First-principles data

DD-PBE0 predicts that an Ir_Si center (site 2 of 5) in 15R-silicon carbide (1 out of 20) (remark: doubtful: the moment doesn't fit the electron count, so bands are partly filled on this k-mesh) has a calculated widest DOS gap near the Fermi level EF of 0.733 eV, a calculated gap between the highest occupied and lowest unoccupied levels of 0.000 eV, a net spin magnetisation per cell of 0.750 μ_B and a max. atomic spin moment ms of 0.302 μ_B. In experiments on undoped SiC (15R, R3m), the band gap is 2.99 eV (4.2 K).
r2SCAN+U and HSE06 predicts that chromium tantalate (I41md) (remark: signs depend on the cell's orientation) has a piezoelectric charge constant (d15) of -4.0 pC/N, a piezoelectric charge constant (d31) of 0.7 pC/N and a piezoelectric charge constant (d33) of -1.3 pC/N.
r2SCAN+rVV10 predicts that MgCdSe2 (Cm) has a ΔE(VB1–VB2) of 0.00 eV.
r2SCAN predicts that Ir2VIn (P4/mmm) has a Fermi-level DOS projected onto Ir 5d orbitals (per eV per Ir atom) of 0.33, a Fermi-level DOS projected onto V 3d orbitals (per eV per V atom) of 0.80, a Fermi-level DOS projected onto In 5s orbitals (per eV per In atom) of 0.021 and a Fermi-level DOS projected onto In 5p orbitals (per eV per In atom) of 0.12.
r2SCAN+rVV10 predicts that Au(001) on TaN-ended Ta2N(−12−11) (ε-Fe2N structure) has an interfacial work of separation of 3.53 J/m2, an effective work of adhesion min(W_sep, 2γ_metal) of 2.79 J/m2, a contact angle θ of 0 degrees and an interface spacing of 2.06 Å.
r2SCAN+rVV10 predicts that CsZnPuSe3 (Cmcm) has an E_hull of 0.0 meV/atom, a cohesive energy Ec of 3.90 eV per atom, a D_calc of 6.11 g/cm3 and an E_form (SOC) of -1.504 eV per atom.
r2SCAN gives In2O3 (Pbca) (at 600 K) a cubic anharmonic force as a percentage of the harmonic force at classical thermal displacements of 22, a percentage share of four-phonon interactions in the scattering of heat-conducting phonons of 7 and a 100 × κC/(κP + κC) of 17.
r2SCAN gives cadmium oxide (P63mc) a one-dimensional rms displacement of Cd atoms at 0 K of 0.044 Å and a one-dimensional rms displacement of O atoms at 0 K of 0.060 Å.
r2SCAN predicts that the (10-12) surface of α-MnAs (P63/mmc) has a workfunction of 4.45 eV.
r2SCAN gives CuCoSiS4 (Imma) a Pugh ratio (K/G) of 1.65, a speed of sound (longitudinal) of 7.03 km s⁻¹, a shear sound velocity of 4.07 km s⁻¹, an average elastic wave velocity vm of 4.52 km s⁻¹, a θ_Debye of 539 K and a κL,min of 1.4 W/(m·K).
the RPA on formation and cohesion (on r2SCAN's orbitals) gives MnAl2Si (P42/mnm) an E_coh (RPA) of 3.59 eV per atom.
r2SCAN+rVV10 and r2SCAN gives Sb3AsS6 (Pmc21) an electron Fröhlich coupling constant of 1.29, an Eb (electron polaron) of 31 meV, a polaronic electron mass of 0.57 m₀ and a mean energy of the longitudinal polar phonons of 24 meV.
PBEsol gives CdRh2O4 (Fd-3m) a cell volume per atom of 12.0 Å^3/atom.
HSE06 predicts that Sb2XeF14 (P-1) has a calculated energy band gap of 4.45 eV.
r2SCAN with HSE06 band edges gives Cr/Ga2AsP(001) (remark: this method failed a lab check: a barrier's change between two contacts on one III–V crystal; this method failed a lab check: a barrier's change between two nitrides or other such compounds on Si or Ge) a φBn of 1.12 eV and a φBp of 0.69 eV.
r2SCAN predicts that AlGaN2 (R3m) has a cell volume per atom of 10.9 Å^3/atom.
r2SCAN predicts that Ce2CoSi3 (P6/mmm) has a per-atom electron population of the occupied Si(3p) states of 2.8 and an EF-referenced center of mass of the occupied Si 3p partial DOS of -3.05 eV.
r2SCAN gives Co2Cu5Ni5 (C2/m) (+0.75% (001) biaxial strain) (remark: doubtful: the average over energy may be far from the value at the Fermi level itself, and can even change the other way) a DOS within ~0.4 eV of EF of 0.845 states/eV per atom.
r2SCAN+rVV10 gives CuScGeTe3 (Cmcm) (remark: has imaginary modes) a softest phonon mode frequency (negative if unstable) of -37 cm^-1.
PBE0-1/3 predicts that CdHgZn2S4 (Ama2) has a calculated energy band gap of 3.31 eV.
r2SCAN+U+rVV10 gives InCrF3 (C2/m) an elastic tensor component C46 of 7.7 GPa.
r2SCAN predicts that CuZnF6 (P-31c) has a slope of ln(magnetic moment) vs. ln(volume) of -0.46 and a K of 52.9 GPa.
r2SCAN predicts that LaPd4Zn6 (P-6m2) has an absorption cross section per unit volume of a small sphere in water from 400 to 700 nm of 26 μm²/μm³ and an absorption cross section per unit volume of a small sphere in water from 700 to 1350 nm of 2.2 μm²/μm³.
r2SCAN gives Ni5CuGe3 (P63/mcm) an absorption cross section per unit volume of a small sphere in water from 400 to 700 nm of 19 μm²/μm³ and an absorption cross section per unit volume of a small sphere in water from 700 to 1350 nm of 7.3 μm²/μm³.